{"compound": "orthorhombic CsYCdSe3", "space_group": "Cmcm", "system": "Mg-for-Y substitution (Mg_Y)", "method": "HSE06", "(-/+) thermodynamic transition level above the valence band edge [eV]": 0.65, "(-/+) thermodynamic transition level below the conduction band edge [eV]": 2.48}